Calculated properties

formula; space group; theory; static εr
hexagonal SrCaAs2; P-62m; r2SCAN and r2SCAN+rVV10; 11.8